Cu2InAlS4 (I-4), (102) surface, ending in S over Cu2InAlS3 and, on the other side, ending in Cu2InAlS3 over S by r2SCAN => averaged surface energy E<sub>surf</sub> 0.63 J/m2, filled surface-state position with respect to the VB maximum 0.30 eV, isotropic part of the mean tensile surface stress 0.3 N/m
Bi<sub>5</sub>TiLa<sub>3</sub>(0001) surface (P6<sub>3</sub>/mcm, no. 193), top layer La<sub>3</sub>Bi<sub>3</sub>, then TiBi<sub>2</sub> and, on the other side, top layer TiBi<sub>2</sub>, then La<sub>3</sub>Bi<sub>3</sub> by r2SCAN+rVV10 => averaged surface energy E<sub>surf</sub> 0.99 J/m2, isotropic part of the mean tensile surface stress 0.3 N/m
Ni2GaO4 (Fd-3m), (110) surface, ending in NiGaO2 over O and, on the other side, ending in NiO2 over NiGaO2 by r2SCAN => averaged surface energy E<sub>surf</sub> 1.70 J/m2, isotropic part of the mean tensile surface stress -0.2 N/m
GaCoV<sub>6</sub>(110) surface (Pm-3, no. 200), top layer CoGa, then 2 V and, on the other side, top layer 2 V, then 2 V and 2 V by r2SCAN => averaged surface energy E<sub>surf</sub> 3.00 J/m2, isotropic part of the mean tensile surface stress 2.7 N/m
Ti3WB4 (Pm), (001) surface, ending in half a plane of Ti over B, B, Ti and W and, on the other side, ending in half a plane of Ti over Ti, B, B and W by r2SCAN => averaged surface energy E<sub>surf</sub> 3.87 J/m2, isotropic part of the mean tensile surface stress 1.2 N/m
CoMo<sub>2</sub>B<sub>2</sub>(001) surface (Immm, no. 71), top layer a half layer of Mo, then Mo and, on the other side, top layer a half layer of Mo, then CoB<sub>2</sub> by r2SCAN => averaged surface energy E<sub>surf</sub> 3.91 J/m2, isotropic part of the mean tensile surface stress 2.5 N/m
Ru<sub>2</sub>MgSc<sub>3</sub>(001) surface (P4/mmm, no. 123), top layer Mg, then Sc and, on the other side, top layer Sc, then Ru by r2SCAN => averaged surface energy E<sub>surf</sub> 0.82 J/m2, isotropic part of the mean tensile surface stress 1.0 N/m
Co<sub>4</sub>FeMn<sub>3</sub>(001) surface (P4/mmm, no. 123), top layer Co, then Fe and, on the other side, top layer Mn, then Co, Mn and Co by r2SCAN => averaged surface energy E<sub>surf</sub> 2.40 J/m2, isotropic part of the mean tensile surface stress 1.8 N/m
Y7Pt2Se2 (Imm2), (011) surface, ending in Y over Y and Se by r2SCAN => averaged surface energy E<sub>surf</sub> 0.79 J/m2, isotropic part of the mean tensile surface stress 1.5 N/m
GaZn<sub>2</sub>PN<sub>4</sub>(001) surface (I-4, no. 82), top layer a half layer of N, then ZnP and, on the other side, top layer a half layer of N, then ZnGa by r2SCAN => averaged surface energy E<sub>surf</sub> 2.97 J/m2, isotropic part of the mean tensile surface stress 1.2 N/m
Zr6Pd7Al16 (Fm-3m), (110) surface, ending in half a plane of Al over 2 Zr and, on the other side, ending in half a plane of Al over Zr2Pd3Al8 by r2SCAN => averaged surface energy E<sub>surf</sub> 1.82 J/m2, isotropic part of the mean tensile surface stress 2.2 N/m
Cu<sub>13</sub>Ge<sub>3</sub>MoS<sub>16</sub>(100) surface (P-43n, no. 218), top layer Cu<sub>4</sub>Ge (out of Cu<sub>7</sub>Ge), then 8 S, Cu<sub>6</sub>Ge<sub>2</sub>Mo, 8 S, Cu<sub>7</sub>Ge and 8 S and, on the other side, top layer 3 Cu (out of Cu<sub>7</sub>Ge), then 8 S by r2SCAN => averaged surface energy E<sub>surf</sub> 0.67 J/m2, isotropic part of the mean tensile surface stress -0.3 N/m
Al<sub>2</sub>InMgBa(013) surface (Imm2, no. 44), top layer Al, then In and, on the other side, top layer Mg, then Al by r2SCAN => averaged surface energy E<sub>surf</sub> 0.77 J/m2, isotropic part of the mean tensile surface stress 0.5 N/m
Bi<sub>3</sub>Ca<sub>5</sub>O<sub>12</sub>(0001) surface (P-62m, no. 189), top layer BiO<sub>2</sub> (out of Bi<sub>3</sub>O<sub>6</sub>), then Ca<sub>5</sub>O<sub>6</sub> and, on the other side, top layer Bi<sub>2</sub>O<sub>4</sub> (out of Bi<sub>3</sub>O<sub>6</sub>), then Ca<sub>5</sub>O<sub>6</sub> by r2SCAN => averaged surface energy E<sub>surf</sub> 0.99 J/m2, isotropic part of the mean tensile surface stress 0.7 N/m
AlTa<sub>2</sub>C MAX phase(10-10) surface (P6<sub>3</sub>/mmc, no. 194), top layer Ta<sub>2</sub>Al, then Ta<sub>2</sub>Al and, on the other side, top layer 2 C, then Ta<sub>2</sub>Al by r2SCAN => averaged surface energy E<sub>surf</sub> 3.01 J/m2, isotropic part of the mean tensile surface stress 1.7 N/m
η-Fe<sub>3</sub>W<sub>3</sub>N(110) surface, top layer 2 W, then FeN and, on the other side, top layer Fe, then W<sub>2</sub>Fe<sub>3</sub>N by r2SCAN => averaged surface energy E<sub>surf</sub> 2.79 J/m2, isotropic part of the mean tensile surface stress 2.8 N/m
Ni<sub>8</sub>La<sub>16</sub>O<sub>33</sub>(101) surface (I-4, no. 82), top layer O, then Ni<sub>4</sub>O<sub>4</sub>, O and O and, on the other side, top layer 3 O, then O and La by r2SCAN => averaged surface energy E<sub>surf</sub> 1.05 J/m2, isotropic part of the mean tensile surface stress 0.9 N/m
Ni<sub>3</sub>CoSi<sub>4</sub>(011) surface (Pm, no. 6), top layer 2 Si, then 2 Ni and, on the other side, top layer 2 Si, then CoNi by r2SCAN => averaged surface energy E<sub>surf</sub> 1.84 J/m2, isotropic part of the mean tensile surface stress -0.8 N/m
RhCo<sub>3</sub>Zr<sub>4</sub>(012) surface (Pm, no. 6), top layer CoRh, then 2 Zr and, on the other side, top layer 2 Co, then 2 Zr by r2SCAN => averaged surface energy E<sub>surf</sub> 1.77 J/m2, isotropic part of the mean tensile surface stress 1.9 N/m
inverse perovskite PbBa<sub>3</sub>O(111) surface, top layer O, then Ba<sub>3</sub>Pb and, on the other side, top layer Ba<sub>3</sub>Pb, then O by r2SCAN+rVV10 => averaged surface energy E<sub>surf</sub> 0.86 J/m2, isotropic part of the mean tensile surface stress 0.1 N/m
La<sub>6</sub>SbP<sub>2</sub>Te<sub>3</sub>(001) surface (C2/m, no. 12), top layer Sb, then La and, on the other side, top layer La, then Te by r2SCAN+rVV10 => averaged surface energy E<sub>surf</sub> 1.28 J/m2, isotropic part of the mean tensile surface stress 0.6 N/m
Bi<sub>3</sub>Sr<sub>7</sub>O<sub>2</sub>(101) surface (I4/mmm, no. 139), top layer SrO, then Sr and, on the other side, top layer Sr, then Bi by r2SCAN+rVV10 => averaged surface energy E<sub>surf</sub> 0.55 J/m2, isotropic part of the mean tensile surface stress 1.0 N/m
CmPt<sub>2</sub>(311) surface (Fd-3m, no. 227), top layer Pt, then Cm and, on the other side, top layer Cm, then 3 Pt by r2SCAN => averaged surface energy E<sub>surf</sub> 1.64 J/m2, isotropic part of the mean tensile surface stress 1.7 N/m
orthorhombic CaHfO3 (Pnma), (010) surface, ending in O over Hf and, on the other side, ending in CaO over O by r2SCAN => averaged surface energy E<sub>surf</sub> 1.38 J/m2, filled surface-state position with respect to the VB maximum 0.72 eV, depth of empty surface states below the conduction band minimum 0.88 eV, isotropic part of the mean tensile surface stress 0.4 N/m
YMnRuGe2 (I-4m2), (103) surface, ending in half a plane of Mn over Ge and, on the other side, ending in half a plane of Mn over Ru by r2SCAN => averaged surface energy E<sub>surf</sub> 1.46 J/m2, isotropic part of the mean tensile surface stress 0.9 N/m
perovskite-type Rh<sub>3</sub>YB(111) surface (Pm-3m, no. 221), top layer B, then YRh<sub>3</sub> and, on the other side, top layer YRh<sub>3</sub>, then B by r2SCAN => averaged surface energy E<sub>surf</sub> 2.21 J/m2, isotropic part of the mean tensile surface stress 1.8 N/m
langasite-type STGS(11-20) surface, top layer 2 Sr, then 2 O and, on the other side, top layer Ga, then 2 O by r2SCAN => averaged surface energy E<sub>surf</sub> 1.46 J/m2, isotropic part of the mean tensile surface stress -0.1 N/m
Fe2P-type dimanganese phosphide(10-10) surface, top layer Mn, then P, Mn and Mn and, on the other side, top layer Mn, then P, Mn and MnP by r2SCAN => averaged surface energy E<sub>surf</sub> 1.66 J/m2, isotropic part of the mean tensile surface stress -0.4 N/m
AuLuSi(10-10) surface (P-6m2, no. 187), top layer Au, then Si and, on the other side, top layer Lu, then Si by r2SCAN => averaged surface energy E<sub>surf</sub> 1.69 J/m2, isotropic part of the mean tensile surface stress -0.1 N/m
Cr<sub>3</sub>Ba<sub>2</sub>As<sub>2</sub>O<sub>2</sub>(001) surface (I4/mmm, no. 139), top layer a half layer of Ba, then CrO<sub>2</sub> and, on the other side, top layer a half layer of Ba, then As by r2SCAN => averaged surface energy E<sub>surf</sub> 1.00 J/m2, isotropic part of the mean tensile surface stress 0.7 N/m
Co<sub>2</sub>CaAs<sub>2</sub>(001) surface (I4/mmm, no. 139), top layer As, then 2 Co and, on the other side, top layer Ca, then As by r2SCAN => averaged surface energy E<sub>surf</sub> 0.89 J/m2, isotropic part of the mean tensile surface stress 1.0 N/m
C15 Ir<sub>2</sub>Y(100) surface, top layer 2 Ir, then Y and, on the other side, top layer Y, then 2 Ir by r2SCAN => averaged surface energy E<sub>surf</sub> 2.21 J/m2, isotropic part of the mean tensile surface stress 2.5 N/m